First-principles data

Within HSE06, Be on Al's site next to interstitial H in wurtzite AlN (P63mc) is found to have a binding energy E_b for Fermi level at the valence band maximum (energy released on pairing) of 0.92 eV, a binding energy E_b for Fermi level in the middle of the gap (energy released on pairing) of 1.93 eV, a binding energy E_b for Fermi level at the conduction band minimum (energy released on pairing) of -0.48 eV and a binding energy E_b for neutral defects (energy released on pairing) of 4.99 eV.
The Va_As-Si_As associate in cubic BAs was studied in HSE06 (remark: Si_As–v_As(0) can rearrange into a lower defect; v_As(+1) can rearrange into a lower defect), where its binding energy E_b for Fermi level at the valence band maximum (energy released on pairing) equals 0.47 eV.
Sr on Hf's site next to W on Hf's site in HfZrO4 (Pc) (an ordered alloy) was studied in PBE0, where its binding energy E_b for (Sr_Hf-W_Hf)⁰ from Sr_Hf²⁻ + W_Hf²⁺ (energy released on pairing) equals 0.89 eV, its binding energy E_b for (Sr_Hf-W_Hf)⁻ from Sr_Hf²⁻ + W_Hf⁺ (energy released on pairing) equals 0.52 eV, its binding energy E_b for (Sr_Hf-W_Hf)²⁻ from Sr_Hf²⁻ + W_Hf⁰ (energy released on pairing) equals 0.05 eV and its binding energy E_b for (Sr_Hf-W_Hf)³⁻ from Sr_Hf²⁻ + W_Hf⁻ (energy released on pairing) equals -0.15 eV.
The Va_P-S_P associate in zinc-blende GaP was studied in HSE06 (remark: S_P–v_P(-1) can rearrange into a lower defect; the host may rearrange around S_P–v_P(-1); S_P–v_P can rearrange into a lower defect; v_P can rearrange into a lower defect), where its binding energy E_b for (S_P-Va_P)⁻ from S_P⁺ + Va_P²⁻ (energy released on pairing) equals 1.23 eV.
Within HSE06, Si on Al's site next to a vacancy of La in rhombohedral LaAlO3 (R-3c) (remark: the host may rearrange around Si_Al–v_La(+2); a lower state of Si_Al–v_La(+2) may be missing) is found to have a binding energy E_b for (Si_Al-Va_La)²⁺ from Si_Al⁺ + Va_La⁺ (energy released on pairing) of 0.20 eV.
The Sr_Zr-Al_Zr associate in monoclinic ZrO2 was studied in HSE06 (remark: the host may rearrange around Al_Zr–Sr_Zr(0); the host may rearrange around Sr_Zr(0)), where its binding energy E_b for (Al_Zr-Sr_Zr)⁰ from Al_Zr⁰ + Sr_Zr⁰ (energy released on pairing) equals 1.35 eV.
The La_Hf-La_Hf associate in hafnon (HfSiO4) was studied in PBE0, where its binding energy E_b for (La_Hf-La_Hf)⁺ from La_Hf⁰ + La_Hf⁺ (energy released on pairing) equals -0.06 eV, its binding energy E_b for (La_Hf-La_Hf)⁰ from La_Hf⁰ + La_Hf⁰ (energy released on pairing) equals -0.03 eV, its binding energy E_b for (La_Hf-La_Hf)⁻ from La_Hf⁻ + La_Hf⁰ (energy released on pairing) equals 0.00 eV and its binding energy E_b for (La_Hf-La_Hf)²⁻ from La_Hf⁻ + La_Hf⁻ (energy released on pairing) equals -0.27 eV.
Within HSE06, Sr on Hf's site next to interstitial H in HfO2 (Pca21) is found to have a binding energy E_b for (Sr_Hf-H_i)⁻ from Sr_Hf²⁻ + H_i⁺ (energy released on pairing) of 0.51 eV and a binding energy E_b for (Sr_Hf-H_i)³⁻ from Sr_Hf²⁻ + H_i⁻ (energy released on pairing) of 0.36 eV.
Within r2SCAN, the Ga_As-B_Ga associate in zinc-blende GaAs (F-43m, #216) (remark: B_Ga–Ga_As can rearrange into a lower defect) is found to have a binding energy E_b for (B_Ga-Ga_As)⁺ from B_Ga⁰ + Ga_As⁺ (energy released on pairing) of 0.44 eV, a binding energy E_b for (B_Ga-Ga_As)⁰ from B_Ga⁰ + Ga_As⁰ (energy released on pairing) of 0.46 eV and a binding energy E_b for (B_Ga-Ga_As)⁻ from B_Ga⁰ + Ga_As⁻ (energy released on pairing) of 0.42 eV.
Within r2SCAN, the In_Ga-Ge_Ga associate in beta-Ga2O3 (C2/m, #12) is found to have a binding energy E_b for (Ge_Ga-In_Ga)⁺ from Ge_Ga⁺ + In_Ga⁰ (energy released on pairing) of 0.03 eV.
The Li_i-B_Ga associate in wurtzite GaN was studied in HSE06, where its binding energy E_b for Fermi level at the valence band maximum (energy released on pairing) equals 0.17 eV, its binding energy E_b for Fermi level in the middle of the gap (energy released on pairing) equals 0.21 eV, its binding energy E_b for Fermi level at the conduction band minimum (energy released on pairing) equals 0.21 eV and its binding energy E_b for neutral defects (energy released on pairing) equals 0.21 eV.
Within r2SCAN, In on Ge's site next to P on Ge's site in diamond-cubic Ge (Fd-3m) is found to have a binding energy E_b for (In_Ge-P_Ge)⁰ from In_Ge⁻ + P_Ge⁺ (energy released on pairing) of 0.69 eV.